- fluorite-type SrCl2 (Fm-3m): diffusion Monte Carlo on cohesion (with LDA's fixed nodes, against r2SCAN) DMC correction to the cohesive energy 0.01 eV per atom
- TeSeO4 (No. 9): diffusion Monte Carlo on cohesion (with LDA's fixed nodes, against r2SCAN+rVV10) DMC correction to the cohesive energy -0.30 eV per atom